compound	space group	method	result
Na2NiO2	P-3m1	r2SCAN	volume of the unit cell (5 atoms) 71.58 Å³
β-krypton difluoride	-	HSE06+D3	volume of the unit cell 126.6 Å³; number of formula units Z 2
monoclinic Hf2Ti3CN4	C2/m	PET-OMat-S (machine-learned potential)	volume of the unit cell 214.0 Å³; number of atoms in the cell 20
tetragonal K2AuInI6	P4/mmm	PBE	volume of the unit cell (10 atoms) 421.1 Å³
orthorhombic CsAuPbTe2	Cmme	r2SCAN	volume of the unit cell (20 atoms) 817.8 Å³; volume per atom 40.89 Å³
monoclinic MgZnAl2GeTe3	Pc	HSE06	volume of the unit cell (Z = 2) 463.8 Å³
CSi4	Cm	PBE	volume of the unit cell 314.3 Å³; number of formula units Z 4
BaSrTi2O6	Fm-3m	PBE	volume of the unit cell 504.2 Å³; number of atoms in the cell 40